DFT results

Calculations on Ca3Y3Sn4 (Amm2) with r2SCAN yield a G of 35.7 GPa, a Young's modulus E of 87.1 GPa, a Poisson's ratio of 0.22, a mass per unit volume of 4.84 g/cm3, a bulk modulus of elasticity of 51.8 GPa and a universal anisotropy of 0.25.

Calculations on ordered LaAgGe0.5Si0.5 (P3m1) with r2SCAN yield a G of 43.1 GPa, a Young's modulus E of 109 GPa, a Poisson's ratio of 0.26, a mass per unit volume of 6.89 g/cm3, a bulk modulus of elasticity of 74.0 GPa and a universal anisotropy of 0.31.

With HSE06, we obtain for SrLiBi (P-6m2) a B_0 of 30 GPa.

With r2SCAN, we obtain for Ba2RhPt3Sn4 (P-4m2) an electron occupation of the 5p subshell per barium atom of 6.0, a barycentre of the filled part of the Ba 5p band referenced to the Fermi energy of -13.40 eV, an electron occupation of the 4d subshell per rhodium atom of 8.6, a barycentre of the filled part of the Rh 4d band referenced to the Fermi energy of -2.07 eV, an electron occupation of the 5d subshell per platinum atom of 9.1 and a barycentre of the filled part of the Pt 5d band referenced to the Fermi energy of -3.32 eV.

Calculations on the 119Sn Mössbauer spectrum of AuSn3Te4 (R3m) with r2SCAN+rVV10 yield a mean isomer shift δ with respect to CaSnO3 or SnO2 of 3.24 mm/s.

With r2SCAN+rVV10, we obtain for C18H14F4N2O2 (P-1) an energy above the convex hull of 322 meV atom⁻¹, a cohesive energy per atom of 5.07 eV per atom and a mass per unit volume of 1.66 g/cm3.

With LDA, we obtain for CsTlO2 (R-3m) (-0.75% biaxial strain in the (0001) plane) a lowest optical phonon frequency at Γ (imaginary shown as negative) of 53.79 cm^-1, an average high-frequency dielectric constant of 5.558 and a directionally averaged long-wavelength refractive index of 2.358.

With r2SCAN, we obtain for MnB13C (Ima2) a mass per unit volume of 3.07 g/cm3, a ΔE vs. competing phases of 80 meV atom⁻¹ and a cohesive energy per atom of 6.13 eV per atom.